Computed values

Compound & Space group & System & Theory & Remark & Result \\
\hline
C1 Mg1 Mn1 Ru2 & P4/mmm, tetragonal & - & r2SCAN & - & cell volume per atom 13.0 Å³/atom \\
Sr2TaN3 & Cmc21 & Tb on Sr's site, in the growth that favours it most & r2SCAN with HSE06 band edges & further charges may be stable & midgap formation energy -0.40 eV \\
Bi1 Ca1 Cl1 S2 & C2/m, monoclinic & (100)-oriented surface, film thickness 6.6 Å & r2SCAN & - & surface energy per unit area 0.42 J/m² \\
KCdAsCl6 & P312 & - & r2SCAN+rVV10 & - & As–Cl nearest-neighbor distance 2.51 Å; Cd–Cl nearest-neighbor distance 2.62 Å; K–Cl nearest-neighbor distance 3.08 Å \\
amorphous SiO$_{2}$ covered by Mg$_{3}$Zr & - & - & r2SCAN with HSE06 band edges & a learned potential made the glass; doubtful & Schottky barrier Φ$_{p}$ 5.888 eV \\
Br5 Ca4 N1 & C2/m, monoclinic & - & r2SCAN+rVV10 & - & cell volume per atom 26.3 Å³/atom \\
Sr2NiCuAl4 & Amm2 & - & r2SCAN & - & lightness (L*) 72; colour parameter a* 0.00; colour coordinate b* -2; colour coordinate C* (CIELAB) 2 \\
ZrTiTa2Mo6 & Amm2 & -0.5% biaxial strain in the (001) plane & r2SCAN & - & longest center-to-vertex distance in the Mo coordination polyhedron 3.282 Å; (001) out-of-plane strain 0.490 % \\
As1 Ca1 Sb1 Sr1 Zn1 & Cmc2$_{1}$, orthorhombic & - & r2SCAN+rVV10 and r2SCAN & - & elastic constant C$_{11}$ 112 GPa; elastic constant C$_{12}$ 37.7 GPa; elastic constant C$_{13}$ 19.8 GPa; elastic constant C$_{22}$ 87.9 GPa; elastic constant C$_{23}$ 19.9 GPa; elastic constant C$_{33}$ 85.2 GPa \\
C$_{8}$H$_{6}$N$_{2}$O$_{3}$ & P2$_{1}$/c, monoclinic & - & r2SCAN+rVV10 & - & H–O nearest-neighbor distance 0.97 Å; H–N nearest-neighbor distance 1.03 Å; C–H nearest-neighbor distance 1.08 Å; C–O nearest-neighbor distance 1.24 Å; C–N nearest-neighbor distance 1.29 Å; NN C–C separation 1.38 Å \\
Ag1 O7 P2 Pd1 & C2, monoclinic & - & r2SCAN & - & cell volume per atom 12.1 Å³/atom \\
F6 Pd1 Sn1 & R-3m, rhombohedral & - & G0W0+BSE & - & excitation energy of the lowest-lying bright excitonic state 4.157 eV \\
As3 Au1 Ca2 Cu4 & P-4m2, tetragonal & - & r2SCAN & - & Fermi-level density of states 0.32 per eV per atom \\
SrInAs & Pnma & - & r2SCAN+rVV10 & - & σ$_{abs}$/V for a small spherical nanoparticle in water at λ = 400–700 nm 9.3 μm²/μm³; σ$_{abs}$/V for a small spherical nanoparticle in water at λ = 700–1350 nm 4.0 μm²/μm³ \\
Ga1 P1 Pt5 & P4/mmm, tetragonal & - & vdW-DF3-opt1 & - & cell volume per atom 15.1 Å³/atom \\
Ag1 Bi1 Cl6 Li2 & R3, rhombohedral & neutral interstitial Li, supercell of 30 atoms & r2SCAN & - & largest host-atom relaxation distance 0.913 Å \\